Within DFT-r2SCAN, SnAuMg₃ (space group Pmma) is found to have an ε′(633 nm) of -13 and an ε_2 at 633 nm of 30.
A Mg interstitial in majindeite (Mo₃Mg₂O₈) (in the growth that favours it most) was studied in r2SCAN with HSE06 band edges (remark: further charges may be stable), where its formation energy for E_F in the middle of the band gap equals -0.40 eV.
Within DFT-r2SCAN, La3Sc5O12 (space group Ia-3d) is found to have an average La vibrational frequency ω_av of 133 cm^-1, an average Sc vibrational frequency ω_av of 302 cm^-1 and an average O vibrational frequency ω_av of 386 cm^-1.
In₃ZnTi₆ (space group P2₁/m) was studied in DFT-r2SCAN, where its number of electrons in occupied 5p states per In atom equals 2.6 and its occupied In 5p band centre relative to E_F equals -2.81 eV.
Within DFT-r2SCAN, the Ir₃Fe (211) surface (space group Pm3̄m) is found to have a surface energy of 2.71 J/m².
Within DFT-HSE06, NiRu₂W (space group P4/mmm) (-1% uniaxial strain along [001]) is found to have a calculated E_gap of 0.00 eV.
IrCoAsO₆ (space group P3̄1c) (at 300 K) was studied in r2SCAN+U, where its wavenumber below which modes carry 50% of the heat in a polycrystal with 100 nm grains equals 90 cm^-1 and its wavenumber below which modes carry 90% of the heat in a polycrystal with 100 nm grains equals 253 cm^-1.
Within DFT-r2SCAN, InAu₂RhBa₆ (space group R3) is found to have a Bader partial charge averaged over Ba sites of 1.01 e, a Bader partial charge averaged over Rh sites of -1.83 e, a Bader partial charge averaged over Au sites of -1.39 e and a Bader partial charge averaged over In sites of -1.24 e.
Within rVV10, C₄H₆AuF₆N₂P (space group Pa3̄) (-2% uniaxial strain along [110]) (remark: doubtful) is found to have a hole eff. mass (directional harmonic avg.) of 4.762 m_e.
In₅Au₂Y₄ (space group P2/m) was studied in DFT-r2SCAN, where its (ρλ)_max (worst transport axis) equals 27.1 ×10⁻¹⁶ Ω m².
CrPTeS₃ (space group C2/m) (at 600 K) was studied in r2SCAN+rVV10, where its intragrain lattice thermal conductivity along a for a grain size of 100 nm equals 2.5 W m⁻¹ K⁻¹, its single-grain lattice thermal conductivity κ_l (b axis, 100 nm grain) equals 2.0 W m⁻¹ K⁻¹ and its c-axis lattice thermal conductivity of a single 100 nm grain equals 0.44 W m⁻¹ K⁻¹.
A Cd-for-Ga substitution in wurtzite gallium(III) nitride (space group P6₃mc) was studied in DD-RSH-CAM, where its trap level E_t − E_v (1+/0) equals 0.60 eV, its trap depth E_c − E_t (1+/0) equals 3.03 eV, its trap level E_t − E_v (0/1-) equals 1.02 eV and its trap depth E_c − E_t (0/1-) equals 2.61 eV. Measurements on GaN (P63mc) find a defect level above the valence band of 0.55 eV (for Cd, acceptor on Ga site, low concentration). Measurements on GaN (wurtzite, P63mc) find a defect level above the valence band of 0.56 eV (for Cd, acceptor, Ga site).
Within r2SCAN+rVV10 with HSE06 band edges, Fd3̄m MgAl₂O₄(110)/F4̄3m InSb(110) is found to have a valence band offset E_v(MgAl₂O₄) − E_v(InSb) of -3.45 eV and a conduction band offset E_c(MgAl₂O₄) − E_c(InSb) of 3.73 eV.
ZnCdTeS (space group R3m) was studied in r2SCAN+rVV10, where its bulk elastic modulus equals 57 GPa.
Na3CaYSe4 (space group P-43m) was studied in DFT (LDA), where its calculated E_g^dir equals 2.549 eV.
Within r2SCAN+rVV10, Al₄La₅Br₄ (space group I4/mcm) is found to have a 5d-projected local density of states at the Fermi level per eV per lanthanum atom of 0.90, a 4f-projected local density of states at the Fermi level per eV per lanthanum atom of 0.097, a 3p-projected local density of states at the Fermi level per eV per aluminum atom of 0.18 and a 4p-projected local density of states at the Fermi level per eV per bromine atom of 0.039.